At the DFT-r2SCAN level, Ta2NiIrPt2Zn2 in C222 (-1.6% (001) biaxial strain) shows a longest Pt–neighbour distance in the first coordination sphere of 2.860 Å and a strain component in the direction normal to (001) of 1.614 %.